Computed values

Task: estimate the DFT-r2SCAN result for O6 Ru1 Sb1 Sr1 [P312] (600 K).
Answer: median speed (heat carriers along the worst direction) 1.7 km/s and median lifetime (heat carriers along the worst direction) 6.4 ps

Task: estimate the DFT-r2SCAN result for B1 Cd2 F1 O3 [Pnma].
Answer: mean electron effective mass 0.40 electron masses

Q: What does r²SCAN+U give for Ac3 O8 Pu1 Rb3 [R-3m]?
A: The energy above hull is 37 meV/atom and the density is 6.61 g/cm³.

Task: estimate the DFT-r2SCAN result for Ni1 Pt1 Ta6 [Pm-3].
Answer: lowest optical phonon at the zone centre (negative if imaginary) 93.88 cm⁻¹

Q: What does rVV10 give for Ga1 Sb1 Se2 Te1 [R3m] (remark: doubtful: the average over energy may be far from the value at the Fermi level itself, and can even change the other way)?
A: The density of states within about 0.2 eV of the Fermi level is 0.320 states/eV per atom.

Task: estimate the DFT-r2SCAN result for CsCl-type VTc.
Answer: density 9.10 g/cm³, energy above competing phases -97 meV/atom, cohesive energy 5.90 eV/atom and states at Fermi level 0.32 per eV per atom

Task: estimate the HLE16 result for YTl2BiSe2S2 [P2/m] (remark: doubtful).
Answer: hole mass (harmonic mean over directions) 0.627 m_e

Task: estimate the r²SCAN+rVV10 result for Br4 Tl1 [C2/m].
Answer: calculated least direct gap 1.66 eV and calculated band gap with spin-orbit coupling 1.53 eV

Task: estimate the r²SCAN+rVV10 with HSE06 band edges result for an arsenic dopant on a selenium site in hafnium triselenide [P2_1/m] (2e site at (0.61, 0.25, 0.83), most favorable growth conditions for the defect).
Answer: formation energy with Fermi level at valence band top (charge +3) 1.79 eV, formation energy with Fermi level at valence band top (charge +2) 1.86 eV, formation energy with Fermi level at valence band top (charge +1) 1.56 eV, formation energy with Fermi level at valence band top (charge 0) 1.61 eV and formation energy with Fermi level at valence band top (charge -1) 2.13 eV

Task: estimate the DFT-r2SCAN result for NiAs-type titanium monoarsenide [P6_3/mmc].
Answer: plasma energy (a) 3.0 eV and plasma energy (c) 4.3 eV

Q: What does DFT (LDA) give for Ge2 Hf1 N8 Si3 [R-3m]?
A: The volume is 9 Å³ per atom.

Q: What does DFT-r2SCAN give for amorphous Hf36La27Al20Lu17 oxynitride with 11% N (remark: a learned potential made the glass)?
A: The static dielectric constant is 18.386.

Task: estimate the r²SCAN with HSE06 band edges result for the aluminum self-interstitial in α-aluminium trifluoride [R-3c] (remark: further charges may be stable).
Answer: unpaired electrons (charge +3) 0.00, unpaired electrons (charge +2) 1, unpaired electrons (charge +1) 0.00 and unpaired electrons (charge -1) 0.00

Q: What does PBEsol+DMFT at 600 K give for sodium tetratitanate [C2/m]?
A: The magnetic ions' share of the states at the poorer edge of the gap by DMFT, taken as 0 if there is no gap or a wide band sets it is 0.00 %.

Q: What does DFT-r2SCAN give for Sr3LaMg8 [R3m]?
A: The permittivity at 633 nm (ε1) is -13 and the permittivity at 633 nm (ε2) is 8.8.

Task: estimate the DFT-r2SCAN result for O6 Sr3 Ta1 [C2/m].
Answer: volume 15 Å³ per atom